1. GdSi (space group Pnma): r2SCAN real part of the dielectric function at 633 nm 6.0, imaginary part of the dielectric constant at a wavelength of 633 nm 14
2. Fr$_6$PoO$_6$ (space group R$\bar{3}$): r2SCAN+rVV10 shifted to the HSE06 gap calculated absorption edge offset above E$_g$ 0.47 eV, direct absorption onset at α = 10 μm⁻¹ 3.26 eV, direct contribution to the absorption coefficient at 589 nm 0.00 per μm, ideal solar cell efficiency η (thickness L = 0.5 μm, direct absorption) 5.7 %